NbSe5 in Cmcm, no. 63 / r²SCAN+rVV10 / unscreened intraband plasma energy 3.36 eV / minimum Drude plasma frequency over polarization directions 0.80 eV / position of the lowest plasmon resonance 7.59 eV / solar energy absorption of an opaque layer 57 % / width of the hyperbolic region 0.06 eV
Ir5TaTi6 in Immm, no. 71 / r2SCAN meta-GGA / unscreened intraband plasma energy 4.02 eV / minimum Drude plasma frequency over polarization directions 3.10 eV / position of the lowest plasmon resonance 12.60 eV / plasmonic figure of merit −ε′/ε″ at 633 nm 0.02 / solar energy absorption of an opaque layer 38 % / fraction of daylight transmitted by a 10-nm-thick film 15 %
Sc3Pt2Zn9 in Immm / r2SCAN meta-GGA / unscreened intraband plasma energy 3.77 eV / minimum Drude plasma frequency over polarization directions 2.95 eV / position of the lowest plasmon resonance 13.68 eV / plasmonic figure of merit −ε′/ε″ at 633 nm 0.45 / solar energy absorption of an opaque layer 36 % / fraction of daylight transmitted by a 10-nm-thick film 30 %
filled skutterudite Ru4CaAs12 / r2SCAN meta-GGA / unscreened intraband plasma energy 1.64 eV / position of the lowest plasmon resonance 19.72 eV / solar energy absorption of an opaque layer 57 % / fraction of daylight transmitted by a 10-nm-thick film 24 % / absorptive part ε_2 of the interband dielectric function averaged from 800 to 2500 nm 15
ZrFe4Cu in F-43m / r2SCAN meta-GGA / unscreened intraband plasma energy 3.25 eV / position of the lowest plasmon resonance 10.75 eV / plasmonic figure of merit −ε′/ε″ at 633 nm 0.20 / solar energy absorption of an opaque layer 38 % / fraction of daylight transmitted by a 10-nm-thick film 21 % / absorptive part ε_2 of the interband dielectric function averaged from 800 to 2500 nm 57
Pt4ZrMg3 in Pmma, no. 51 / r2SCAN meta-GGA / unscreened intraband plasma energy 4.41 eV / minimum Drude plasma frequency over polarization directions 3.78 eV / position of the lowest plasmon resonance 14.30 eV / plasmonic figure of merit −ε′/ε″ at 633 nm 0.22 / solar energy absorption of an opaque layer 37 % / fraction of daylight transmitted by a 10-nm-thick film 22 %
Ta4C2N in R-3m / r2SCAN meta-GGA / unscreened intraband plasma energy 4.95 eV / minimum Drude plasma frequency over polarization directions 3.30 eV / solar energy absorption of an opaque layer 42 % / fraction of daylight transmitted by a 10-nm-thick film 21 % / absorptive part ε_2 of the interband dielectric function averaged from 800 to 2500 nm 30
GaPdSc2 in P4/mmm, no. 123 / r2SCAN meta-GGA / unscreened intraband plasma energy 4.27 eV / minimum Drude plasma frequency over polarization directions 3.89 eV / position of the lowest plasmon resonance 12.79 eV / plasmonic figure of merit −ε′/ε″ at 633 nm 0.24 / solar energy absorption of an opaque layer 43 % / fraction of daylight transmitted by a 10-nm-thick film 35 %
SnAgPt2 in Fm-3m, no. 225 / r2SCAN meta-GGA / unscreened intraband plasma energy 7.86 eV / position of the lowest plasmon resonance 16.77 eV / plasmonic figure of merit −ε′/ε″ at 633 nm 0.60 / solar energy absorption of an opaque layer 32 % / fraction of daylight transmitted by a 10-nm-thick film 46 % / absorptive part ε_2 of the interband dielectric function averaged from 800 to 2500 nm 4.1
La8P3Se5 in R-3m, no. 166 / r²SCAN+rVV10 / unscreened intraband plasma energy 3.41 eV / minimum Drude plasma frequency over polarization directions 3.11 eV / position of the lowest plasmon resonance 1.69 eV / width of the transparent region above the plasmon frequency 0.18 eV / solar energy absorption of an opaque layer 54 % / fraction of daylight transmitted by a 10-nm-thick film 79 %
Pt2Sr3Ge2 in Immm, no. 71 / r2SCAN meta-GGA / unscreened intraband plasma energy 2.80 eV / minimum Drude plasma frequency over polarization directions 1.68 eV / position of the lowest plasmon resonance 11.75 eV / plasmonic figure of merit −ε′/ε″ at 633 nm 0.01 / solar energy absorption of an opaque layer 47 %
Sc4AsS4 in I4/m, no. 87 / r2SCAN meta-GGA / unscreened intraband plasma energy 2.92 eV / minimum Drude plasma frequency over polarization directions 2.77 eV / position of the lowest plasmon resonance 1.05 eV / width of the transparent region above the plasmon frequency 0.11 eV / solar energy absorption of an opaque layer 67 % / fraction of daylight transmitted by a 10-nm-thick film 48 %
ZrNi4Ru in F-43m / r2SCAN meta-GGA / unscreened intraband plasma energy 3.00 eV / position of the lowest plasmon resonance 9.42 eV / plasmonic figure of merit −ε′/ε″ at 633 nm 0.07 / solar energy absorption of an opaque layer 35 % / fraction of daylight transmitted by a 10-nm-thick film 17 % / absorptive part ε_2 of the interband dielectric function averaged from 800 to 2500 nm 68
RbB6 in Pm-3m / r2SCAN meta-GGA / unscreened intraband plasma energy 4.31 eV / position of the lowest plasmon resonance 1.99 eV / interband transition threshold 0.39 eV / width of the transparent region above the plasmon frequency 0.77 eV / plasmonic figure of merit −ε′/ε″ at 633 nm 0.76 / solar energy absorption of an opaque layer 46 %
Sc8Ru2In in Imm2 / r2SCAN meta-GGA / unscreened intraband plasma energy 1.74 eV / minimum Drude plasma frequency over polarization directions 1.19 eV / position of the lowest plasmon resonance 12.99 eV / solar energy absorption of an opaque layer 48 % / fraction of daylight transmitted by a 10-nm-thick film 22 % / width of the hyperbolic region 0.00 eV
La2Cu3Zn5 in Ibam / r2SCAN meta-GGA / unscreened intraband plasma energy 3.06 eV / minimum Drude plasma frequency over polarization directions 2.43 eV / position of the lowest plasmon resonance 12.58 eV / plasmonic figure of merit −ε′/ε″ at 633 nm 0.65 / solar energy absorption of an opaque layer 34 % / fraction of daylight transmitted by a 10-nm-thick film 29 %